Simulation summary

[r2SCAN meta-GGA] La6Mg22Al in Fm-3m: reflectance at 450 nm = 60 %, reflectance at 550 nm = 69 %, reflectance at 633 nm = 73 %, reflectance at 650 nm = 73 %
[r2SCAN meta-GGA] sodium thallium hafnium fluoride (NaTlHfF6) in P-31c, no. 163: mh* (ab plane) = 2.5 mₑ, effective hole mass along the crystallographic c axis = 1.1 mₑ
[HSE06 hybrid DFT] BaNd2PtO5 in P4/mbm, (101) surface, ending in Nd over 2 O, from the bulk band edges (remark: 4f levels left out): surface IP = 4.78 eV
[r2SCAN meta-GGA] NpB6 in P4/mmm: magnetic moment per atom = 0.00 Bohr magnetons per atom
[HSE06 hybrid DFT] intermetallic Rh2Pt in Pnma, no. 62: computed bandgap = 0.00 eV
[r2SCAN with spin–orbit coupling] barium copper antimonide (BaCuSb) in P6_3/mmc, no. 194 (remark: The undoped crystal's own electrons and holes change the coefficient by 10 μV/K or more up to 10²⁰ per cm³ at 300 K, up to 10²⁰ at 600 K and up to 10²⁰ at 900 K, and the second set's often at heavier doping and lower temperature too. Those values, of which some even have their sign reversed, hang on the overlap, and on giving electrons and holes the same relaxation time. r2SCAN can close a real gap. HSE06 gives these bands no gap): undoped Seebeck coefficient at 300 K in the density-of-states scattering model = 56 uV/K, undoped Seebeck coefficient at 600 K in the density-of-states scattering model = 66 uV/K, undoped Seebeck coefficient at 900 K in the density-of-states scattering model = 63 uV/K
[r2SCAN+U] tetratitanium heptaoxide in P1, no. 1: shear modulus = 83 GPa, Young's modulus of elasticity = 218 GPa
[r2SCAN+rVV10] KCaGeCl5 in C2/c, no. 15: principal EFG component Vzz at the K site = 1.43 ×10²¹ V/m², ηQ(K) = 0.13, magnitude of the K quadrupole coupling constant = 2.08 MHz, highest NQR transition frequency for K = 1.04 MHz, principal EFG component Vzz at the Ca site = 2.26 ×10²¹ V/m², ηQ(Ca) = 0.49
[r2SCAN meta-GGA] orthorhombic molybdenum hemicarbide, dilute Zr-on-Mo substitution (Zr_Mo): E_sol at the solubility limit = 0.67 eV, relaxation volume ΔV_rel = 5.1 Å³ per solute atom
[optB88-vdW] aluminum oxide hydroxide in Pmn2_1, no. 31: heat of formation = -2.49 eV/atom; vs observed: AlO(OH) (boehmite, Cmcm): formation enthalpy = -1000 kJ/mol (298 K)
[r2SCAN meta-GGA] intermetallic Zr5PdIn4 in P4/mmm, no. 123: volume = 21.2 Å3/atom
[r2SCAN meta-GGA] Ag3P11 in Cm, (11-1) surface, ending in half a plane of Ag over AgP: work function φ = 4.96 eV
[HSE06 hybrid DFT] Sr2Zn2OSe2F2 in I4/mmm, no. 139, on the lattice of Ba2Zn2OSe2F2: computed bandgap = 3.21 eV
[HSE06 hybrid DFT] francium bismuth nitride (FrBiN2) in Fd-3m, no. 227, on the lattice of FrNbN2: computed direct band gap = 0.236 eV
[r2SCAN with spin–orbit coupling] ZrCo2RuB in P4/mmm: cobalt orbital moment m_orb for S ∥ a = 0.030 μB
[r2SCAN meta-GGA] Sc5As2 in C2/c: magnetic transition temperature (MFA) = 121 K, Weiss constant θ = 120 K
[r2SCAN meta-GGA] ThSi2-type yttrium disilicide in I4_1/amd, no. 141, +1.5% biaxial strain in the (110) plane (remark: without LO-TO splitting): highest phonon wavenumber at q = 0 (without LO–TO splitting) = 411 1/cm
[r2SCAN meta-GGA] ZnInGaSe2S2 in C2, no. 5, at 600 K: κ_lat = 3.7 W/(m K), monoisotopic lattice thermal conductivity = 3.7 W/(m K), κL at 100 nm grain size = 2.2 W/(m K), lattice thermal diffusivity αL = 2.2 mm²/s, ρc_v = 1.66 MJ/(m³ K), anharmonic linewidth/frequency (heat-capacity-weighted, %) = 3.0
[r2SCAN meta-GGA] Ti8Ru8Ir8Ga7Si in F-43m, no. 216: ρ_calc = 12.08 g cm⁻³, ΔE vs. competing phases = 16 meV atom⁻¹, cohesive energy = 6.17 eV/atom, D(EF) = 0.35 per eV per atom
[r2SCAN meta-GGA] RhSbO4 in Cmmm, no. 65, 121Sb Mössbauer spectrum: δ(Sb) relative to InSb = 7.05 mm/s, eQV_zz(Sb) = 4.92 mm/s, principal EFG component Vzz at the Sb site = -11.2 ×10²¹ V/m², ηQ(Sb) = 0.89
[HSE06 hybrid DFT] vanadium molybdenum aluminum carbide (VMo2AlC2) in P6_3/mmc, no. 194 (remark: doubtful: it includes the strain energy of another functional's geometry): heat of formation = -0.33 eV/atom
[r2SCAN meta-GGA] intermetallic Sc2TiNi3 in Immm, no. 71: plasma energy = 3.64 eV, r.m.s. Fermi speed = 3.81 ×10⁵ m/s, ρ0 × λ = 14.9 ×10⁻¹⁶ Ω m², min. plasma freq. = 1.97 eV, ωp,max = 4.69 eV, resistivity scaling figure of merit ρλ for the best axis = 9.85 ×10⁻¹⁶ Ω m²
[r2SCAN meta-GGA] tungstic oxide in Pnma, no. 62: W–O nearest-neighbor distance = 1.90 Å
[r2SCAN+rVV10] SrZrSb2 in R-3m: Fermi-level DOS including spin-orbit effects = 0.19 per eV per atom